[SevenNet-0 (machine-learned potential)] wurtzite zinc monosulfide: cell volume = 81.06 Å³, number of atoms in the cell = 4
[DFT-r2SCAN] cubic tantalum niobium carbide Ta3NbC4 (space group #221): unit cell volume = 89.12 Å³, number of formula units Z = 1
[vdW-DF-cx] rhombohedral Al5PAs4 (space group #160): unit-cell volume (hexagonal axes) = 686.5 Å³, number of formula units Z = 3
[DFT-r2SCAN] trigonal BaZr(PO4)2 (space group #164): volume of the conventional unit cell = 181.8 Å³, number of formula units Z = 1
[r²SCAN+rVV10] orthorhombic Ge2MoO7 (space group #65): volume of the unit cell (20 atoms) = 227.8 Å³
[DFT-PBE] rhombohedral copper gold oxide CuAuO2 (space group #166): unit cell volume (hexagonal axes) = 146.9 Å³, number of formula units Z = 3
[DFT-PBEsol] IrPd3Zn4 (space group P4/mmm): conventional cell volume (Z = 1) = 109.0 Å³, volume per atom = 13.63 Å³
[PBE+U] orthorhombic MgEuPb intermetallic (space group #62): cell volume V (Z = 4) = 364.6 Å³
[DFT-PBE] MnNiAs2 (space group P-3m1): unit cell volume = 60.08 Å³, number of formula units Z = 1
[r²SCAN+rVV10] Sr2YAlO5 (space group P21/c): unit cell volume = 519.1 Å³, number of atoms in the cell = 36
[SevenNet-l3i5+D3(BJ) (machine-learned potential)] TiGeO4 (space group I41/a): conventional cell volume = 231.8 Å³, number of atoms in the cell = 24, volume per atom = 9.660 Å³
[r²SCAN+rVV10] triclinic FeB12S11O54 (space group #1): volume of the unit cell (Z = 1) = 820.6 Å³
[DFT (LDA)] ZnSnN2 (space group P-6m2): volume of the unit cell = 56.79 Å³, number of formula units Z = 1
[DFT-r2SCAN] orthorhombic VGeO4 (space group #65): conventional cell volume = 115.0 Å³, number of atoms in the cell = 12, volume per atom = 9.584 Å³
[MACE-MPA-0 (machine-learned potential)] cubic iridium germanide IrGe (space group #198): conventional cell volume (8 atoms) = 117.4 Å³
[MACE-MPA-0 (machine-learned potential)] cubic lanthanum cadmium sulfide La2CdS4 (space group #227): cell volume V (56 atoms) = 1639 Å³